First-principles data

formula & space group & system & method & result \\
\hline
Ta$_3$MoN$_4$ & P$\bar{6}$m2 & - & DFT-LDA & density of states within about 0.2 eV of the Fermi level 0.371 states/eV per atom \\
TaTi$_2$S$_5$Se & P3m1 & - & DFT (PBEsol) & density of states within about 0.2 eV of the Fermi level 0.550 states/eV per atom \\
NPbTi2 & R-3m, rhombohedral & - & DFT-LDA & density of states within about 0.2 eV of the Fermi level 0.585 states/eV per atom; mean Fermi velocity 4.393 10⁵ m/s \\
(11$\bar{2}$0)-oriented Sc$_4$SnBiN$_2$ surface & P$\bar{6}$m2 & film thickness 5.0 Å & HSE06 hybrid DFT & density of states within about 0.2 eV of the Fermi level 0.649 states/eV per atom \\